Simulation summary

Hf₂Zr₂S₃ [P-3m1], wavelength: 633, thickness: 10 by DFT-r2SCAN → share of sunlight that a flat surface absorbs 50 %, share of daylight that a film 10 nm thick passes 22 %, width of the hyperbolic range of photon energy 0.00 eV
Mg₂Pd₉Pb [I4mm] by DFT-r2SCAN → share of sunlight that a flat surface absorbs 34 %, plasmonic quality −ε1/ε2 at 532 nm 0.42, reflectance at 532 nm 60 %, transmittance of daylight through a film 10 nm thick 24 %